First-principles data

## monoclinic SSe3Te4W4 (Pm, No. 6)
optB88-vdW results
unit-cell volume: 287.0 Å³
number of atoms in the cell: 12
volume per atom: 23.92 Å³

## tetragonal CdPb2S4Sn (P4mm, No. 99)
r2SCAN results
unit cell volume: 199.2 Å³
number of formula units Z: 1
volume per atom: 24.90 Å³

## trigonal Ge2I2S3 (P-3, No. 147)
r2SCAN+D4 results
unit cell volume: 941.9 Å³
number of formula units Z: 4
volume per atom: 33.64 Å³

## hexagonal dinickel silicide (Ni2Si) (P-62m, No. 189)
r2SCAN results
cell volume: 96.48 Å³
number of formula units Z: 3

## cubic Ag3HfNaS4 (P-43m, No. 215)
r2SCAN results
volume of the unit cell (9 atoms): 227.8 Å³

## tetragonal MgMnSn (P4/nmm, No. 129)
HSE06 results
unit cell volume: 132.5 Å³
number of atoms in the cell: 6

## Y2O2(O2) (C2/m)
r2SCAN results
unit cell volume (Z = 2): 154.4 Å³

## orthorhombic BGa2Sb3 (Imm2, No. 44)
r2SCAN results
cell volume (12 atoms): 298.3 Å³

## GdHgAsO (P4/nmm)
r2SCAN results
volume of the conventional unit cell (8 atoms): 156.2 Å³
volume per atom: 19.53 Å³

## orthorhombic BaCa2SSe2 (Imm2, No. 44)
PBEsol results
unit cell volume (12 atoms): 332.5 Å³
volume per atom: 27.71 Å³

## Ba2SrWO6 (Fm-3m)
PBE0 results
volume of the unit cell (Z = 4): 635.2 Å³

## Sc2SbSe (P-6m2)
PET-MAD-S 1.6 (machine-learned potential) results
unit cell volume: 93.59 Å³
number of formula units Z: 1

## InGa2AlP4 (Pm)
CHGNet 0.3.0 (machine-learned potential) results
cell volume (8 atoms): 175.0 Å³
volume per atom: 21.87 Å³

## CsSe4 (P21/c)
r2SCAN+rVV10 results
conventional cell volume: 626.8 Å³
number of formula units Z: 4
volume per atom: 31.34 Å³

## RuCo4Si5 (P4/mmm)
PET-OMat-S (machine-learned potential) results
unit cell volume: 112.0 Å³
number of formula units Z: 1

## hexagonal Ag2Sn3Sr (P6/mmm, No. 191)
HSEsol results
cell volume (Z = 1): 152.4 Å³

## cubic AgBiMgSr (F-43m, No. 216)
r2SCAN results
unit-cell volume: 437.2 Å³
number of formula units Z: 4

## orthorhombic PtY (Cmcm, No. 63)
r2SCAN results
unit cell volume: 177.0 Å³
number of formula units Z: 4

## CsCl-type RhTi
PBE results
cell volume V (2 atoms): 30.02 Å³
volume per atom: 15.01 Å³

## orthorhombic Br6MgNaSc (Fdd2, No. 43)
r2SCAN+rVV10 results
cell volume (Z = 8): 2053 Å³

## monoclinic Na3Te6Ti2V (C2/m, No. 12)
r2SCAN+rVV10 results
unit cell volume: 631.7 Å³
number of formula units Z: 2

## trigonal Al6CuPt2 (P-3m1, No. 164)
HSE06 results
volume of the unit cell (9 atoms): 151.2 Å³

## tetragonal HgK2Te2 (I4/mmm, No. 139)
HSE06 results
conventional cell volume: 472.3 Å³
number of formula units Z: 2

## γ′-tetrairon mononitride
PBE results
unit cell volume: 54.35 Å³
number of atoms in the cell: 5
volume per atom: 10.87 Å³

## tetragonal N8Sc3Ti4W (I4/mmm, No. 139)
r2SCAN results
conventional cell volume: 324.5 Å³
number of atoms in the cell: 32

## NiOs2O6 (P321)
r2SCAN results
volume of the unit cell: 274.3 Å³
number of atoms in the cell: 27

## 1T-HfSe2 (P-3m1)
rVV10 results
volume of the unit cell (3 atoms): 77.33 Å³
volume per atom: 25.78 Å³

## hexagonal lutecium (Lu) (P6_3/mmc, No. 194)
MACE-MPA-0 (machine-learned potential) results
unit cell volume (2 atoms): 58.11 Å³

## tetragonal IrNi2RuSi8 (P4/mmm, No. 123)
HSE06 results
unit cell volume: 166.9 Å³
number of atoms in the cell: 12

## rhombohedral F2Mg3Nb4O12 (R-3m, No. 166)
r2SCAN results
unit cell volume (hexagonal axes, 63 atoms): 800.1 Å³
volume per atom: 12.70 Å³

## trigonal Al3Ga2InP6 (P31m, No. 157)
PBE results
unit cell volume: 260.0 Å³
number of formula units Z: 1
volume per atom: 21.67 Å³

## zinc-blende GeSi
PBE results
conventional cell volume (8 atoms): 176.5 Å³